crystal, symmetry, theory, remark, result
lead mercury magnesium telluride Pb₃HgMgTe₅, No. 160, PET-OMat-S (machine-learned potential), -, cell volume (hexagonal axes) 973.1 Å³; number of atoms in the cell 30; volume per atom 32.44 Å³
indium gallium telluride InGaTe₂, No. 123, GGA-PBEsol, -, volume of the conventional unit cell 108.1 Å³; number of formula units Z 1; volume per atom 27.03 Å³
ZrS2Br2, C2/m, r2SCAN+D3(BJ)-ATM, -, volume of the unit cell (20 atoms) 533.0 Å³
sodium copper carbide NaCuC₂, No. 123, SevenNet-0 (machine-learned potential), -, unit cell volume (4 atoms) 72.99 Å³; volume per atom 18.25 Å³
C₁₂H₁₃NO₃S, No. 4, r2SCAN+rVV10, -, conventional cell volume 587.4 Å³; number of atoms in the cell 60
TaNbO5, Pmn21, GGA-PBEsol, -, volume of the conventional unit cell (14 atoms) 192.7 Å³
InGa6As6Sb, R3m, PET-OMat-S (machine-learned potential), -, unit cell volume (hexagonal axes) 1072 Å³; number of atoms in the cell 42
intermetallic LaAg₂Bi₂, No. 63, r2SCAN+rVV10, -, volume of the conventional unit cell 518.2 Å³; number of formula units Z 4
Ni4Hg3Si3, Pm, SevenNet-0 (machine-learned potential), doubtful: it relaxed to a cell whose proportions differ from the given one's by over 8%, unit-cell volume (10 atoms) 160.0 Å³
BaLa5Ga3, Pnma, r2SCAN meta-GGA, -, volume of the conventional unit cell 1176 Å³; number of atoms in the cell 36
hafnium titanium oxide Hf₃TiO₈, No. 121, vdW-DF-cx, -, unit cell volume 260.7 Å³; number of atoms in the cell 24; volume per atom 10.86 Å³
intermetallic Zr₃Ag₂AuAl₃, No. 189, r2SCAN meta-GGA, -, volume of the unit cell 167.8 Å³; number of atoms in the cell 9
η-AuSn₄, No. 68, SevenNet-l3i5 (machine-learned potential), -, cell volume 526.6 Å³; number of formula units Z 4; volume per atom 26.33 Å³
Sr₂Cd₂SbAsF₂, No. 99, r2SCAN+rVV10, -, unit cell volume 176.1 Å³; number of formula units Z 1
yttrium zinc telluride Y₂ZnTe₄, No. 62, r2SCAN+rVV10, -, unit-cell volume (28 atoms) 934.1 Å³
Bi₂Sb₂P₃I₃, No. 8, PET-OMAD-S (machine-learned potential), -, volume of the unit cell 607.7 Å³; number of atoms in the cell 20
tin scandium telluride SnSc₂Te₄, No. 166, r2SCAN+rVV10, -, "cell volume (hexagonal axes, Z = 3) 645.3 Å³"
intermetallic LaZn₅, No. 216, HSE06 hybrid DFT, -, unit cell volume (24 atoms) 462.6 Å³
thorium tin oxide ThSn₂O₆, No. 12, r2SCAN meta-GGA, -, volume of the conventional unit cell (18 atoms) 260.5 Å³; volume per atom 14.47 Å³
SrCaBi, I4/mmm, GGA-PBE, -, conventional cell volume 447.5 Å³; number of formula units Z 4; volume per atom 37.29 Å³
LiSc4Sn4, P21/c, GGA-PBE, -, volume of the unit cell (Z = 2) 420.7 Å³; volume per atom 23.37 Å³
intermetallic TiNiPt₃, No. 8, SevenNet-l3i5 (machine-learned potential), -, unit-cell volume 146.5 Å³; number of atoms in the cell 10
rubidium potassium magnesium hydride RbKMgH₄, No. 63, r2SCAN meta-GGA, -, conventional cell volume 461.7 Å³; number of atoms in the cell 28
NbMo₂Te₅I, No. 160, r2SCAN+rVV10, -, unit-cell volume (hexagonal axes) 712.8 Å³; number of atoms in the cell 27; volume per atom 26.40 Å³
Al2B, Cmcm, r2SCAN meta-GGA, -, cell volume 146.4 Å³; number of atoms in the cell 12
sodium silver arsenide NaAgAs, No. 194, WC, -, volume of the unit cell (Z = 2) 114.9 Å³
Bi₈TeSe₃S₂, No. 6, GFN1-xTB (tight binding), -, cell volume V 380.3 Å³; number of formula units Z 1
magnesium zinc tungsten oxide MgZn₃W₄O₁₆, No. 3, r2SCAN meta-GGA, -, volume of the unit cell (24 atoms) 262.8 Å³
SnGe, P63/mmc, DFT-LDA, -, unit cell volume 217.6 Å³; number of formula units Z 4
K3SbS4, I-43m, PET-OMAD-S (machine-learned potential), -, volume of the unit cell (Z = 2) 449.6 Å³
PtTi2Te4, Cm, r2SCAN+rVV10, -, conventional cell volume 4033 Å³; number of atoms in the cell 154; volume per atom 26.19 Å³
cesium yttrium oxide CsYO₂, No. 194, r2SCAN+rVV10, -, unit-cell volume 145.7 Å³; number of formula units Z 2